{"formula": "wurtzite BeS", "case": "-1.5% biaxial strain in the (11-20) plane", "xc": "r²SCAN", "strain component in the direction normal to (11-20) [%]": 0.779}